Computed values

At the BLYP level, cubic perovskite LaFeO₃ shows a volume of the unit cell of 61.08 Å³ and a number of atoms in the cell of 5.
At the DFT (PBEsol) level, Pb₂ZrSnO₆ (space group R3m, No. 160) shows a volume of the unit cell (hexagonal axes, 30 atoms) of 424.6 Å³.
At the r2SCAN meta-GGA level, SrAl2S4 (space group I422) shows a volume of the unit cell (Z = 2) of 331.1 Å³ and a volume per atom of 23.65 Å³.
According to DFT (PBE), alpha-NaVO3 (space group C2/c) has a volume of the unit cell of 594.8 Å³, a number of formula units Z of 8 and a volume per atom of 14.87 Å³.
According to PET-OMat-S (machine-learned potential), Hf₄Fe₄Co₂Rh₂AlIn₃ (space group Fmm2, No. 42) has a volume of the unit cell of 973.3 Å³ and a number of formula units Z of 4.
At the HSE06 hybrid DFT level, TlBi4Cu3W8O32 (space group P-1) shows a volume of the unit cell (Z = 1) of 666.2 Å³.
According to r2SCAN+SOC, Ti₄PtLi (space group P4/mmm, No. 123) has a volume of the unit cell (Z = 1) of 100.5 Å³.
At the DFT (PBE) level, TaP (space group P6̄m2, No. 187) shows a volume of the unit cell of 31.84 Å³ and a number of formula units Z of 1.
At the SevenNet-l3i5 (machine-learned potential) level, KTlI₂ (space group P3̄m1, No. 164) shows a volume of the unit cell (4 atoms) of 182.6 Å³ and a volume per atom of 45.65 Å³.
According to r2SCAN+D3(BJ), In₂SeS (space group Imm2, No. 44) has a volume of the unit cell of 899.9 Å³ and a number of atoms in the cell of 32.
According to TPSS, Zr4SnC2Se (space group P-6m2) has a volume of the unit cell of 138.2 Å³, a number of atoms in the cell of 8 and a volume per atom of 17.27 Å³.
At the r2SCAN+rVV10 level, Zr₂Ni₂GaSb (space group I4̄2d, No. 122) shows a volume of the unit cell (24 atoms) of 428.1 Å³.
At the DFT (PBEsol) level, CdTiO3 (space group R3c) shows a volume of the unit cell (hexagonal axes) of 336.2 Å³, a number of formula units Z of 6 and a volume per atom of 11.21 Å³.
At the optB88-vdW level, Ti3Ni3Ge2Si (space group P-6) shows a volume of the unit cell (9 atoms) of 124.6 Å³ and a volume per atom of 13.85 Å³.
According to r2SCAN meta-GGA, Ti₅Cu₆Al (space group Immm, No. 71) has a volume of the unit cell of 336.9 Å³ and a number of atoms in the cell of 24.
At the LAK level, K2P3 (space group Fmmm) shows a volume of the unit cell of 1142 Å³ and a number of atoms in the cell of 40.
According to r2SCAN+rVV10, Rb₂CoF₆ (space group Fm3̄m, No. 225) has a volume of the unit cell (Z = 4) of 585.4 Å³.
According to MACE-MPA-0 (machine-learned potential), Pb2HfTiO6 (space group Pmm2) has a volume of the unit cell of 139.7 Å³ and a number of formula units Z of 1.
According to PET-OMat-S (machine-learned potential), Na₂CdSiSeS₃ (space group Cmc2₁, No. 36) has a volume of the unit cell of 722.4 Å³ and a number of formula units Z of 4.
According to HISS, ScRu₂ (space group Fd3̄m, No. 227) has a volume of the unit cell of 380.5 Å³ and a number of formula units Z of 8.
At the r2SCAN+rVV10 level, Po₂Te₃ (space group P3₁21, No. 152) shows a volume of the unit cell (Z = 3) of 531.3 Å³ and a volume per atom of 35.42 Å³.
At the r2SCAN meta-GGA level, zincblende ZnS shows a volume of the unit cell (Z = 4) of 156.7 Å³.
At the MACE-MPA-0 (machine-learned potential) level, Ti₃Zn (space group Pm3̄m, No. 221) shows a volume of the unit cell of 64.63 Å³, a number of formula units Z of 1 and a volume per atom of 16.16 Å³.
At the r2SCAN meta-GGA level, AgNO₃ (space group R3c, No. 161) shows a volume of the unit cell (hexagonal axes, 30 atoms) of 377.1 Å³ and a volume per atom of 12.57 Å³.
At the MACE-MPA-0 (machine-learned potential) level, NbTi₃C₄ (space group Pmmm, No. 47) shows a volume of the unit cell of 83.87 Å³ and a number of formula units Z of 1.
At the DFT (PBE) level, TaNbN2 (space group P3m1) shows a volume of the unit cell of 52.81 Å³ and a number of formula units Z of 1.
At the r2SCAN meta-GGA level, TiPtSi (space group F-43m) shows a volume of the unit cell of 202.5 Å³, a number of atoms in the cell of 12 and a volume per atom of 16.87 Å³.
According to r2SCAN+rVV10, BeHPO₄·2H₂O (space group P1, No. 1) has a volume of the unit cell (13 atoms) of 105.2 Å³ and a volume per atom of 8.090 Å³.
According to DFT (PBEsol), Y₂ScTi₃Pt₃ (space group Amm2, No. 38) has a volume of the unit cell of 348.3 Å³ and a number of formula units Z of 2.
At the SevenNet-l3i5 (machine-learned potential) level, YTiPt (space group P6̄2m, No. 189) shows a volume of the unit cell of 186.6 Å³, a number of atoms in the cell of 9 and a volume per atom of 20.73 Å³.
According to DFT (PBEsol), Sn₆SSeTe₄ (space group Cm, No. 8) has a volume of the unit cell of 699.2 Å³, a number of formula units Z of 2 and a volume per atom of 29.13 Å³.
According to r2SCAN meta-GGA, Pt₆Sn₂Si (space group P6̄2m, No. 189) has a volume of the unit cell of 148.5 Å³, a number of atoms in the cell of 9 and a volume per atom of 16.50 Å³.